First-principles data

crystal  symmetry  case  theory  result
TiMoS$_{4}$  No. 160  -0.8% uniaxial strain along [1-100]  DFT-LDA  density of states within about 0.2 eV of the Fermi level 0.289 states/eV per atom; energy relative to the unstrained cell 0.580 meV/atom; uniaxial stress, positive in tension -1.504 GPa
LaPt2Al2  P4/mmm  -  GGA-PBEsol  density of states within about 0.2 eV of the Fermi level 0.620 states/eV per atom; shear modulus (Hill average) 41.22 GPa; Young's modulus (Hill average) 111.8 GPa; elastic constant C11 176.2 GPa; elastic constant C12 108.7 GPa; elastic constant C13 82.97 GPa